First-principles data

| compound | space group | case | theory | remark | result |
|---|---|---|---|---|---|
| P-4m2 Si3Ge(112) [diamond structure (110)] on P63/mmc MoS2(0001) | - | - | r²SCAN+rVV10 with HSE06 band edges | - | valence offset (film less substrate) 0.22 eV; conduction offset (film less substrate) -0.40 eV |
| Fe2P-type Mn2P | P-62m | - | r²SCAN | - | bulk modulus 112 GPa |
| CrO(PO4) | Cc | - | r²SCAN+U | - | mean Bader basin volume (Cr) 7.3 Å³; mean Bader basin volume (P) 2.8 Å³; mean Bader basin volume (O) 15.6 Å³ |
| Fe12As5 | R32 | - | r²SCAN+rVV10 | the magnetic order is undecided | magnetic moment 1.7 μB per atom |
| Na2CdSiSe3Te | Cm | external pressure of 0.5 GPa | PBEsol | - | volume 27 Å³ per atom |
| ordered MgSe0.5S0.5 | R-3m | - | r²SCAN | - | electronic permittivity by r2SCAN 5.33 |
| Pd2SnBi intermetallic | Pbcm | - | r²SCAN | - | states at the Fermi level per eV per atom of its element (Pd 4d) 0.31; states at the Fermi level per eV per atom of its element (Sn 5s) 0.091; states at the Fermi level per eV per atom of its element (Sn 5p) 0.48; states at the Fermi level per eV per atom of its element (Bi 6s) 0.054; states at the Fermi level per eV per atom of its element (Bi 6p) 0.50 |
| lead lutetium selenide (PbLu2Se4) | Pnma | - | r²SCAN+rVV10 | - | mean Bader charge (Pb) 1.05 e; mean Bader charge (Lu) 1.92 e; mean Bader charge (Se) -1.22 e |
| BaLi4Bi2 intermetallic | R-3m | - | HSEsol | - | computed smallest direct gap 1.155 eV |
| CdHgZn2Te4 | Cm | +1% uniaxial strain along [100] | HSE06 | - | longest distance from Cd to its first shell of neighbours 2.845 Å; mean transverse strain -0.257 % |
| strontium rhodium tantalum oxide (Sr2RhTaO6) | Fm-3m | - | r²SCAN | has imaginary modes | electronic permittivity 5.56; refractive index 2.36; birefringence 0.000; reflectance below the gap 0.164; electronic polarisability 18.1 Å³ per formula unit; highest polar longitudinal frequency 791 cm-1 |
| YSc3Ir4 intermetallic | P4/mmm | - | r²SCAN | - | field gradient Vzz (Y) -1.81 ×10²¹ V/m²; field gradient's asymmetry (Y) 0.00 |
| thallium uranium bromide (Tl2UBr6) | P-1 | - | r²SCAN+rVV10 | - | magnetic moment 0.2 μB per atom |
| hafnium chromium silicide (HfCrSi) | P-62m | - | r²SCAN | - | absorption of a small sphere in water (400 to 700 nm) 13 μm²/μm³; absorption of a small sphere in water (700 to 1350 nm) 4.5 μm²/μm³ |
| LaPtBN | P4/nmm | - | r²SCAN | - | states at the Fermi level per eV per atom of its element (La 5d) 0.42; states at the Fermi level per eV per atom of its element (La 4f) 0.093; states at the Fermi level per eV per atom of its element (Pt 5d) 0.18; states at the Fermi level per eV per atom of its element (B 2p) 0.20; states at the Fermi level per eV per atom of its element (N 2p) 0.11 |
| MnRh2Ir5 intermetallic | I4/mmm | - | r²SCAN | - | shear modulus 182 GPa; Young's modulus 455 GPa; Poisson ratio 0.25; density 18.2 g/cm³; hydrostatic bulk modulus 305 GPa; universal anisotropy index 0.29 |